r2SCAN+rVV10 gives monoclinic C₁₂H₈N₆O₂S [C2/c, monoclinic] a magnitude of the S quadrupole coupling constant of 13.0 MHz and a highest NQR transition frequency for S of 6.82 MHz.
r2SCAN meta-GGA predicts that hexagonal HfTi₄Sn [P6/mmm, hexagonal] has a magnitude of the Ti quadrupole coupling constant of 4.07 MHz, a highest NQR transition frequency for Ti of 0.871 MHz, a zz component of the Sn electric-field-gradient tensor in its principal axis system of -7.54 ×10²¹ V/m² and an electric field gradient asymmetry η at the tin nucleus of 0.00.
r2SCAN meta-GGA gives tetragonal NbRuPtZn [I4̄m2, tetragonal] a magnitude of the Ru quadrupole coupling constant of 33.2 MHz, a highest NQR transition frequency for Ru of 9.96 MHz, a zz component of the Zn electric-field-gradient tensor in its principal axis system of -0.05 ×10²¹ V/m² and an electric field gradient asymmetry η at the zinc nucleus of 0.00.
r2SCAN meta-GGA predicts that orthorhombic FrH₂PO₂ [Pnma, orthorhombic] has a magnitude of the O quadrupole coupling constant of 4.42 MHz and a highest NQR transition frequency for O of 1.32 MHz.
r2SCAN meta-GGA predicts that tetragonal MnAu₆Ge [I4/mmm, tetragonal] has a magnitude of the Ge quadrupole coupling constant of 12.9 MHz and a highest NQR transition frequency for Ge of 2.15 MHz.
r2SCAN meta-GGA gives Mn2InC [P63/mmc] a magnitude of the In quadrupole coupling constant of 266 MHz, a highest NQR transition frequency for In of 44.3 MHz, a zz component of the C electric-field-gradient tensor in its principal axis system of 0.52 ×10²¹ V/m² and an electric field gradient asymmetry η at the carbon nucleus of 0.00.
r2SCAN+rVV10 predicts that rhombohedral KGdTe₂ [R3̄m, rhombohedral] has a magnitude of the Gd quadrupole coupling constant of 16.4 MHz, a highest NQR transition frequency for Gd of 8.24 MHz, a zz component of the Te electric-field-gradient tensor in its principal axis system of -0.24 ×10²¹ V/m² and an electric field gradient asymmetry η at the tellurium nucleus of 0.12.
r2SCAN+rVV10 gives rhombohedral Rb₂SrBe₂H₈ [R3̄m, rhombohedral] a magnitude of the Sr quadrupole coupling constant of 25.8 MHz, a highest NQR transition frequency for Sr of 4.29 MHz, a zz component of the Be electric-field-gradient tensor in its principal axis system of -0.085 ×10²¹ V/m², an electric field gradient asymmetry η at the beryllium nucleus of 0.00, a magnitude of the Be quadrupole coupling constant of 0.109 MHz and a highest NQR transition frequency for Be of 0.054 MHz.
r2SCAN+rVV10 gives RbBeSnBr5 [C2/c] a magnitude of the Be quadrupole coupling constant of 0.052 MHz, a highest NQR transition frequency for Be of 0.026 MHz, a zz component of the Sn electric-field-gradient tensor in its principal axis system of -10.9 ×10²¹ V/m² and an electric field gradient asymmetry η at the tin nucleus of 0.28.
r2SCAN meta-GGA gives BaHfS3 [R-3c] a magnitude of the Hf quadrupole coupling constant of 195 MHz, a highest NQR transition frequency for Hf of 41.8 MHz, a zz component of the S electric-field-gradient tensor in its principal axis system of 2.21 ×10²¹ V/m², an electric field gradient asymmetry η at the sulfur nucleus of 0.64, a magnitude of the S quadrupole coupling constant of 3.71 MHz and a highest NQR transition frequency for S of 1.98 MHz.
r2SCAN meta-GGA predicts that CaAu2Zn3 [P6/mmm] has a magnitude of the Zn quadrupole coupling constant of 18.7 MHz and a highest NQR transition frequency for Zn of 5.33 MHz.
r2SCAN meta-GGA predicts that tetragonal La₅Cu₄As₄O₄Cl₂ [I4/mmm, tetragonal] has a magnitude of the O quadrupole coupling constant of 0.258 MHz, a highest NQR transition frequency for O of 0.070 MHz, a zz component of the Cl electric-field-gradient tensor in its principal axis system of -0.70 ×10²¹ V/m², an electric field gradient asymmetry η at the chlorine nucleus of 0.00, a magnitude of the Cl quadrupole coupling constant of 1.37 MHz and a highest NQR transition frequency for Cl of 0.687 MHz.